1. KTlZnSiTe4 (I222), temperature: 300: Boltzmann equation in r2SCAN mean phonon Γ/ω at room temperature (r2SCAN BTE) 10.23 %
2. NpK$_{2}$O$_{4}$ (I4/mmm): Boltzmann equation in r2SCAN+rVV10 mean phonon Γ/ω at room temperature (r2SCAN BTE) 8.63 %